{"formula": "intermetallic Ta4IrZn3", "sg": "Pmmm, no. 47", "xc": "PET-MAD-S 1.6 (machine-learned potential)", "ΔE_f [eV atom⁻¹]": -0.19}
{"formula": "Cu2SrBaSe2F2", "sg": "P4mm, no. 99", "xc": "r²SCAN", "frequency of the highest polar LO mode [1/cm]": 368}
{"formula": "cadmium zinc sulfide (CdZnS2)", "sg": "P-4m2, no. 115", "case": "(001) slab, terminated by half a layer of Zn, with S beneath, from the bulk band edges", "xc": "r²SCAN", "surface ionization potential [eV]": 5.94}
{"formula": "P-3m1 SnSe2(0001)/C2/c BiO2(111) interface", "xc": "r2SCAN+rVV10", "work of separation [J/m²]": 0.48, "d_min (film–substrate) [Å]": 1.75, "interface dipole (ID) [eV]": -0.99}
{"formula": "Pca2_1 HfO2(110)/Pnma ThS2(011) interface", "xc": "r2SCAN+rVV10", "work of separation [J/m²]": 1.63, "d_min (film–substrate) [Å]": 2.12, "interface dipole (ID) [eV]": -1.86}
{"formula": "barium strontium indium oxide (BaSr2In6O12)", "sg": "P-6, no. 174", "case": "for T = 300 K", "xc": "r²SCAN", "κ-weighted median phonon group velocity for transport along the most conductive direction [km s⁻¹]": 2.1, "κ-weighted median phonon lifetime for transport along the most conductive direction [ps]": 4.8}
{"formula": "CuAsS2", "sg": "Pnma", "case": "electrons", "xc": "HSE06 with spin–orbit coupling", "S at carrier concentration 1e+18 cm⁻³ and T = 900 K [μV/K]": -649, "S at carrier concentration 1e+19 cm⁻³ and T = 900 K [μV/K]": -483, "S at carrier concentration 1e+20 cm⁻³ and T = 900 K [μV/K]": -284, "S at carrier concentration 1e+21 cm⁻³ and T = 900 K [μV/K]": -79}
{"formula": "intermetallic BaAu4In", "sg": "C2/m, no. 12", "xc": "r²SCAN", "density of electronic states at ε_F [per eV per atom]": 0.31}
{"formula": "K3O3N", "sg": "I4cm, no. 108", "case": "(310) slab, O-terminated, with K, O and 2 N beneath, from the bulk band edges", "xc": "r²SCAN", "surface ionization potential [eV]": 2.51}
{"formula": "cesium thulium sulfide (CsTmS2)", "sg": "R-3m, no. 166", "case": "Tm interstitial (Tm_i), in the growth regime where the defect forms most readily", "xc": "r2SCAN+rVV10 with HSE06 band edges", "ΔE_f(q = +3) with the Fermi energy at the VBM [eV]": -2.80, "ΔE_f(q = +2) with the Fermi energy at the VBM [eV]": -0.69, "ΔE_f(q = +1) with the Fermi energy at the VBM [eV]": 1.53, "ΔE_f(q = 0) with the Fermi energy at the VBM [eV]": 4.49}
{"formula": "Ca2ScSbO6", "sg": "P21/c", "case": "Mg on Sc's site", "xc": "r2SCAN with HSE06 band edges", "remark": "further charges may be stable", "(0/1-) CTL above the VBM [eV]": 1.10, "(0/1-) CTL below the CBM [eV]": 4.69}
{"formula": "zirconium ruthenium boride (ZrRu3B2)", "sg": "P6/mmm, no. 191", "case": "99Ru Mössbauer spectroscopy", "xc": "r²SCAN", "Ru isomer shift relative to Ru metal [mm/s]": -0.15}
{"formula": "intermetallic Zr3Au2Al", "sg": "Fd-3m, no. 227", "xc": "r²SCAN", "density of electronic states at ε_F [per eV per atom]": 0.69}
{"formula": "intermetallic CrOs3", "sg": "Pmmn, no. 59", "xc": "r²SCAN", "atomic volume [Å³ per atom]": 13.4}
{"formula": "P4/mmm CoPt(100)/Cmcm La3TaO7(001) contact", "xc": "r2SCAN+rVV10 with HSE06 band edges", "remark": "this method failed a lab check: a barrier's change between two metals on one substrate", "Schottky barrier height for electrons [eV]": 1.80, "Schottky barrier height for holes [eV]": 3.13}
{"formula": "calcium plutonium chloride (CaPuCl6)", "sg": "R-3, no. 148", "xc": "r2SCAN+U", "average net Bader charge per Ca atom [e]": 1.63, "average net Bader charge per Pu atom [e]": 2.33, "average net Bader charge per Cl atom [e]": -0.66}
{"formula": "intermetallic NiPd3Zn2", "sg": "Cmmm, no. 65", "xc": "r²SCAN", "largest sphere-integrated spin magnetic moment [Bohr magnetons]": 0.76}
{"formula": "ZnHfN2", "sg": "Pna21", "case": "(010) surface", "xc": "HSE06, as a correction to r2SCAN+rVV10", "surface ionisation energy calculated with HSE06 [eV]": 4.87, "electron affinity χ of the lowest-energy surface calculated with HSE06 [eV]": 1.16}
{"formula": "double perovskite MoCaBa2O6", "xc": "r²SCAN", "bulk modulus [GPa]": 123}
{"formula": "sodium lanthanum cesium telluride (NaLa2CsTe4)", "sg": "P2/m, no. 10", "xc": "PBEsol", "min. optical phonon freq. at Γ (imag. as negative) [1/cm]": 30.44, "average ε_∞": 6.669, "long-wavelength index of refraction (isotropic average)": 2.582}
{"formula": "strontium zirconium platinum oxide (Sr2ZrPtO6)", "sg": "I4/m, no. 87", "xc": "r²SCAN", "remark": "doubtful", "hole effective mass m_h* harmonically averaged over directions [m₀]": 1.883}
{"formula": "SiTeS", "sg": "C2/m", "xc": "r²SCAN", "shear modulus G [GPa]": 5, "E [GPa]": 13}
{"formula": "Ca9CdO10", "sg": "C2/m", "case": "Li on Cd's site", "xc": "r2SCAN with HSE06 band edges", "remark": "further charges may be stable", "ZPL (e⁻ capture at q = 0) [eV]": 4.18, "E_rel (e⁻ capture at q = 0) [eV]": 0.90, "mean phonon energy ħω for electron capture at q = 0 [meV]": 52, "Huang–Rhys factor S (lower bound, electron capture, q = 0)": 17.4, "classical NMP barrier (e⁻ capture, initial charge state 0) [eV]": 2.97, "free-to-bound emission peak (radiative electron capture, initial q = 0) [eV]": 3.28}
{"formula": "α-quartz-type GaAsO4", "case": "O monovacancy (V_O), Wyckoff position 6c at (0.1, 0.7, 0.79), growth conditions giving the defect its lowest formation energy", "xc": "r2SCAN with HSE06 band edges", "remark": "further charges may be stable", "ΔH_f (E_F = E_VBM + E_g/2) [eV]": 1.31}